We ran HSE on PtTi (#123) (remark: doubtful: it includes the strain energy of another functional's geometry) and found that its total energy with respect to the P213 structure is -91.56 meV per atom.